Crystal, Space group, Case, Method, Remark, Result, measured
K4Hf5O12, P-3m1, calculated at 300 K, r²SCAN, -, a-axis lattice thermal conductivity of a single 100 nm grain 3.5 W/mK; lattice thermal conductivity along the b axis within a single 100 nm grain 3.5 W/mK; intragrain lattice thermal conductivity along c for a grain size of 100 nm 2.4 W/mK, -
PtAuSb, C2/m, -, r²SCAN, -, plasma energy 5.80 eV; square root of the mean-square Fermi velocity 8.14 ×10⁵ m/s; ρ_0λ product 12.7 ×10⁻¹⁶ Ω m²; minimum plasma frequency 5.16 eV; maximum plasma frequency 6.48 eV; best-axis ρλ 10.5 ×10⁻¹⁶ Ω m², -
BaZnCd, C2/m, -, GGA-PBEsol, -, formation enthalpy -0.25 eV atom⁻¹, -
Sc4Pt2AgCu, R-3m, "neutral antisite copper on the silver sublattice (Cu(Ag)), 32-atom cell, μ_i = μ_i(pure element)", GGA-PBEsol, -, formation energy 0.01 eV, -
Ba2ScAlO5, Imma, -, r²SCAN, -, lowest zone-centre optic mode frequency (negative when imaginary) 89.66 1/cm, -
CuPd2In3, P-3m1, -, HSE06, -, compression modulus 113 GPa, -
OsSi2, P4/mmm, -, RPA@PBEsol, doubtful: it includes the strain energy of another functional's geometry, formation enthalpy -0.16 eV atom⁻¹, OsSi2 (Cmce): formation enthalpy = -24.6 kcal/mol (298 K)
CaLa2TiO6, P21/c, -, HSE06, -, calculated lowest direct bandgap 5.03 eV; bandgap calculated with spin–orbit coupling (SOC) 4.98 eV, -